When orthorhombic TaRuFeZn (Imm2, No. 44) is calculated with r2SCAN (remark: another spin order may be lower), the total magnetic moment is 0.95 μB/formula unit.